Computed values

Si2ON2 (space group Cmc21), Ni on Si's site by HSE (remark: further charges may be stable) -> ZPL (h⁺ capture at q = -2) 3.34 eV, relaxation energy for hole capture in charge state -2 0.90 eV, ⟨ħω⟩ (h⁺ capture, initial q = -2) 94 meV, lower bound on the Huang–Rhys factor S for hole capture in charge state -2 9.6, classical barrier for nonradiative hole capture in charge state -2 1.65 eV, emission peak energy for radiative hole capture in charge state -2 2.44 eV
orthorhombic silicon diarsenide, substitutional O impurity at the As site, site 4g at 0.17 0.29 0 by r2SCAN+rVV10 with HSE06 band edges -> ZPL (h⁺ capture at q = -1) 0.96 eV, relaxation energy for hole capture in charge state -1 0.28 eV, ⟨ħω⟩ (h⁺ capture, initial q = -1) 25 meV, lower bound on the Huang–Rhys factor S for hole capture in charge state -1 11.2, classical barrier for nonradiative hole capture in charge state -1 0.40 eV, emission peak energy for radiative hole capture in charge state -1 0.67 eV
Li2Mg2P3O9N (space group P213), O vacancy, site 12b at 0.01 0.89 0.21 by r2SCAN with HSE06 band edges (remark: further charges may be stable) -> ZPL position for electron capture by a center of charge +2 4.79 eV, Franck–Condon shift for electron capture at charge +2 3.59 eV, mean phonon energy ħω for electron capture at q = +2 29 meV, lower-bound estimate of the Huang–Rhys parameter S for electron trapping in charge state +2 123.4, classical electron capture barrier for charge state +2 0.10 eV, emission peak energy for radiative electron capture in charge state +2 1.20 eV
alpha-quartz silica, substitutional N impurity at the O site by HSE -> ZPL position for electron capture by a center of charge 0 4.06 eV, Franck–Condon shift for electron capture at charge 0 1.43 eV, mean phonon energy ħω for electron capture at q = 0 100 meV, lower-bound estimate of the Huang–Rhys parameter S for electron trapping in charge state 0 14.2, classical electron capture barrier for charge state 0 1.21 eV, emission peak energy for radiative electron capture in charge state 0 2.63 eV
rhombohedral indium gallium zinc oxide (space group R3m, rhombohedral), substitutional Rh impurity at the In site by HSE -> ZPL position for electron capture by a center of charge +1 2.00 eV, Franck–Condon shift for electron capture at charge +1 0.72 eV, mean phonon energy ħω for electron capture at q = +1 68 meV, lower-bound estimate of the Huang–Rhys parameter S for electron trapping in charge state +1 10.6, classical electron capture barrier for charge state +1 0.56 eV, emission peak energy for radiative electron capture in charge state +1 1.27 eV
2H-barium nickelate (space group P63/mmc, hexagonal), native Ni interstitial by r2SCAN with HSE06 band edges -> ZPL (h⁺ capture at q = +1) 1.95 eV, relaxation energy for hole capture in charge state +1 0.47 eV, ⟨ħω⟩ (h⁺ capture, initial q = +1) 56 meV, lower bound on the Huang–Rhys factor S for hole capture in charge state +1 8.4, classical barrier for nonradiative hole capture in charge state +1 1.18 eV, emission peak energy for radiative hole capture in charge state +1 1.49 eV
tetragonal GeSiS4 (space group I-4, tetragonal), substitutional P impurity at the Si site by r2SCAN with HSE06 band edges (remark: further charges may be stable) -> ZPL (h⁺ capture at q = -1) 2.58 eV, relaxation energy for hole capture in charge state -1 0.70 eV, ⟨ħω⟩ (h⁺ capture, initial q = -1) 34 meV, lower bound on the Huang–Rhys factor S for hole capture in charge state -1 20.4, classical barrier for nonradiative hole capture in charge state -1 1.26 eV, emission peak energy for radiative hole capture in charge state -1 1.88 eV
K2GeSe3 (space group P-1), Se on Ge's site by r2SCAN+rVV10 with HSE06 band edges -> ZPL (h⁺ capture at q = -1) 1.71 eV, relaxation energy for hole capture in charge state -1 0.81 eV, ⟨ħω⟩ (h⁺ capture, initial q = -1) 14 meV, lower bound on the Huang–Rhys factor S for hole capture in charge state -1 56.7, classical barrier for nonradiative hole capture in charge state -1 0.25 eV, emission peak energy for radiative hole capture in charge state -1 0.91 eV
BN (space group P63/mmc), N vacancy by r2SCAN+rVV10 with HSE06 band edges (remark: The perfect crystal gains by a distortion that a defect or a carrier set off in another calculation, so it is probably unstable at 0 K, and these numbers are for the undistorted form; From another starting structure this defect rearranged the whole cell, so a lower form exists, its energies are upper limits, and its levels may be wrong) -> ZPL (h⁺ capture at q = 0) 2.82 eV, relaxation energy for hole capture in charge state 0 0.57 eV, ⟨ħω⟩ (h⁺ capture, initial q = 0) 113 meV, lower bound on the Huang–Rhys factor S for hole capture in charge state 0 5.0, classical barrier for nonradiative hole capture in charge state 0 2.23 eV, emission peak energy for radiative hole capture in charge state 0 2.25 eV
beta-NaFeO2-type zinc germanium nitride, vacant Zn site by r2SCAN with HSE06 band edges -> ZPL position for electron capture by a center of charge -1 1.80 eV, Franck–Condon shift for electron capture at charge -1 0.53 eV, mean phonon energy ħω for electron capture at q = -1 60 meV, lower-bound estimate of the Huang–Rhys parameter S for electron trapping in charge state -1 8.8, classical electron capture barrier for charge state -1 0.77 eV, emission peak energy for radiative electron capture in charge state -1 1.27 eV
monoclinic TaSrF7 (space group P21/m, monoclinic), substitutional Er impurity at the Sr site by r2SCAN with HSE06 band edges (remark: further charges may be stable) -> ZPL (h⁺ capture at q = 0) 6.01 eV, relaxation energy for hole capture in charge state 0 1.33 eV, ⟨ħω⟩ (h⁺ capture, initial q = 0) 64 meV, lower bound on the Huang–Rhys factor S for hole capture in charge state 0 20.9, classical barrier for nonradiative hole capture in charge state 0 4.11 eV, emission peak energy for radiative hole capture in charge state 0 4.68 eV
wurtzite BeO (space group P63mc), Cl on O's site by r2SCAN with HSE06 band edges -> ZPL (h⁺ capture at q = 0) 8.45 eV, relaxation energy for hole capture in charge state 0 2.58 eV, ⟨ħω⟩ (h⁺ capture, initial q = 0) 104 meV, lower bound on the Huang–Rhys factor S for hole capture in charge state 0 24.9, classical barrier for nonradiative hole capture in charge state 0 3.35 eV, emission peak energy for radiative hole capture in charge state 0 5.87 eV
anatase titanium dioxide, Mn interstitial by r2SCAN with HSE06 band edges (remark: further charges may be stable) -> ZPL position for electron capture by a center of charge +4 2.01 eV, Franck–Condon shift for electron capture at charge +4 1.16 eV, mean phonon energy ħω for electron capture at q = +4 66 meV, lower-bound estimate of the Huang–Rhys parameter S for electron trapping in charge state +4 17.5, classical electron capture barrier for charge state +4 0.16 eV, emission peak energy for radiative electron capture in charge state +4 0.86 eV
AgCu2PS4 (space group I-42m), interstitial H by r2SCAN with HSE06 band edges -> ZPL (h⁺ capture at q = 0) 1.69 eV, relaxation energy for hole capture in charge state 0 0.53 eV, ⟨ħω⟩ (h⁺ capture, initial q = 0) 23 meV, lower bound on the Huang–Rhys factor S for hole capture in charge state 0 22.8, classical barrier for nonradiative hole capture in charge state 0 0.64 eV, emission peak energy for radiative hole capture in charge state 0 1.16 eV
rutile hafnium oxide, substitutional Nb impurity at the Hf site by r2SCAN with HSE06 band edges -> ZPL (h⁺ capture at q = 0) 3.51 eV, relaxation energy for hole capture in charge state 0 1.00 eV, ⟨ħω⟩ (h⁺ capture, initial q = 0) 76 meV, lower bound on the Huang–Rhys factor S for hole capture in charge state 0 13.2